| formula | space group | case | functional | H adsorption energy at an anion site [eV] |
|---|---|---|---|---|
| triclinic Hf2NiGd4O12 | No. 1 | (10-1) slab | r²SCAN | -2.45 |